PBE+D3(BJ) gives InTaCl8 (P2, monoclinic) a unit cell volume (10 atoms) of 278.4 Å³ and a volume per atom of 27.84 Å³. MACE-MPA-0 (machine-learned potential) predicts that LaSbTe (P4/nmm, tetragonal) has a unit cell volume of 191.0 Å³ and a number of formula units Z of 2. r²SCAN predicts that Y2Ti4Co3N3 (C2/c) has a unit cell volume of 636.0 Å³ and a number of formula units Z of 4. GGA-PBEsol predicts that Zr12In2BiAs (Fm-3, cubic) has a unit cell volume (Z = 4) of 1370 Å³. r²SCAN predicts that SrZnCl4 (I41/a, tetragonal) has a unit cell volume (Z = 4) of 609.8 Å³. SevenNet-0 (machine-learned potential) predicts that Hf2TiGeO8 (Cm) has a unit cell volume (24 atoms) of 319.8 Å³ and a volume per atom of 13.33 Å³. r²SCAN gives Ag2ZnSiS2Se2 (Fmm2, orthorhombic) a unit cell volume of 717.0 Å³, a number of atoms in the cell of 32 and a volume per atom of 22.41 Å³. r²SCAN predicts that BeHg2Se3 (Cmc21) has a unit cell volume of 589.1 Å³ and a number of formula units Z of 4. r²SCAN gives Sc3S (Cmcm, orthorhombic) a unit cell volume (16 atoms) of 320.0 Å³. GGA-PBEsol gives Ti5Nb3SnO (C2221, orthorhombic) a unit cell volume (40 atoms) of 637.6 Å³. GGA-PBEsol predicts that InAgS (R-3m) has a unit cell volume (hexagonal axes, 36 atoms) of 849.2 Å³. EAM (force field) predicts that FeCoNi5Pt (Immm, orthorhombic) has a unit cell volume of 179.2 Å³ and a number of formula units Z of 2. r²SCAN gives Al2SiTe (I-42d, tetragonal) a unit cell volume of 422.9 Å³ and a number of atoms in the cell of 16. r2SCAN+rVV10 predicts that K3In4Br8 (C2/m, monoclinic) has a unit cell volume (Z = 2) of 1106 Å³ and a volume per atom of 36.88 Å³. r2SCAN+D3(BJ) gives Ta3S2 (I4/mmm, tetragonal) a unit cell volume of 169.7 Å³ and a number of atoms in the cell of 10. r2SCAN+U gives Na2HgMoF4 (I4/m, tetragonal) a unit cell volume of 302.7 Å³, a number of formula units Z of 2 and a volume per atom of 18.92 Å³. GGA-PBE predicts that spinel ZnIn2O4 (Fd-3m) has a unit cell volume of 742.2 Å³ and a number of formula units Z of 8. rVV10 predicts that SnF4 (C2/c, monoclinic) has a unit cell volume (Z = 4) of 233.3 Å³. HSE gives Fr2Tl2I3Br (Pm, monoclinic) a unit cell volume of 409.1 Å³, a number of formula units Z of 1 and a volume per atom of 51.14 Å³. GGA-PBEsol predicts that Ta2WTi (Fm-3m, cubic) has a unit cell volume of 266.9 Å³ and a number of atoms in the cell of 16. PET-MAD-S 1.6 (machine-learned potential) gives Be3SeTe2 (Cc, monoclinic) a unit cell volume of 496.9 Å³, a number of atoms in the cell of 24 and a volume per atom of 20.70 Å³. r²SCAN gives Pb3SSe2 (C2/m, monoclinic) a unit cell volume (12 atoms) of 342.1 Å³ and a volume per atom of 28.51 Å³. r²SCAN predicts that LaZr2N3 (Immm, orthorhombic) has a unit cell volume of 167.4 Å³, a number of formula units Z of 2 and a volume per atom of 13.95 Å³. r²SCAN gives Cd3PCl3 (Pm, monoclinic) a unit cell volume (7 atoms) of 211.0 Å³.